Calculated properties

Crystal, Symmetry, Theory, Remark, Result
simple cubic Si, -, PBEsol, -, cell volume (1 atom) 15.90 Å³
SiGe3C4, "Amm2, No. 38", PET-OMat-S (machine-learned potential), -, volume of the unit cell 197.0 Å³; number of formula units Z 2
InSc2Y3N6, "P3m1, No. 156", PBE, -, unit cell volume (12 atoms) 160.6 Å³
Ga3AlW8, "Immm, No. 71", PBEsol, -, unit cell volume 366.5 Å³; number of formula units Z 2
Rh2GeS5, "P-1, No. 2", r²SCAN, -, unit-cell volume (16 atoms) 292.6 Å³; volume per atom 18.29 Å³
PbO2, "P-62m, No. 189", PBE, -, conventional cell volume 112.0 Å³; number of formula units Z 3
zinc-blende HgSe, F-43m, LDA, -, volume of the conventional unit cell 223.8 Å³; number of formula units Z 4; volume per atom 27.98 Å³
PbZn5Pr2, "Cmcm, No. 63", r²SCAN, -, unit cell volume 680.3 Å³; number of formula units Z 4
CrK3I3Cl2, "C2/c, No. 15", r2SCAN+U+rVV10, -, unit cell volume 1220 Å³; number of atoms in the cell 36
Ag3Cu3Sn2, Pm, PET-OMAD-S (machine-learned potential), -, unit cell volume (Z = 1) 128.1 Å³; volume per atom 16.02 Å³
AlSb, "Cmcm, No. 63", r²SCAN, doubtful: it relaxed to a cell whose proportions differ from the given one's by over 8%, unit-cell volume (Z = 4) 199.6 Å³
Au3Nb5, "P4/mmm, No. 123", PBEsol, -, unit cell volume 137.0 Å³; number of atoms in the cell 8; volume per atom 17.12 Å³
Sn2GaBa2, "Amm2, No. 38", r²SCAN, -, conventional cell volume (10 atoms) 344.9 Å³
HfTiOS, P63mc, MACE-MPA-0 (machine-learned potential), doubtful: it relaxed to a cell whose proportions differ from the given one's by over 8%, unit cell volume 107.6 Å³; number of formula units Z 2; volume per atom 13.46 Å³
Ca4Ga2N, I41/amd, r²SCAN, -, volume of the conventional unit cell (28 atoms) 643.2 Å³
Nb2Ta2CaSrO12, "P-3, No. 147", r2SCANh, -, unit-cell volume 248.0 Å³; number of formula units Z 1; volume per atom 13.78 Å³
BaSrCaAs2, Cmc21, PBEsol, -, volume of the unit cell (20 atoms) 651.0 Å³; volume per atom 32.55 Å³
Rb3K3TeS2Se3, R3, r²SCAN, -, unit cell volume (hexagonal axes) 1340 Å³; number of atoms in the cell 36
Co4Lu3LaSi4, "I4mm, No. 107", HSE06, -, unit cell volume 419.7 Å³; number of atoms in the cell 24
InScYb2O, "P4/mmm, No. 123", PBEsol, -, cell volume V 97.99 Å³; number of formula units Z 1
V5Nb3O20, "P4, No. 75", r2SCAN+U, -, unit cell volume 361.5 Å³; number of formula units Z 1
RbCs2SbO3, "P21, No. 4", r²SCAN, -, unit cell volume (Z = 4) 732.2 Å³
Ni, "Pm-3n, No. 223", r2SCAN+rVV10, -, unit cell volume (8 atoms) 85.05 Å³
Mg2Rh3Si, Cmmm, r²SCAN, -, unit cell volume 330.5 Å³; number of atoms in the cell 24; volume per atom 13.77 Å³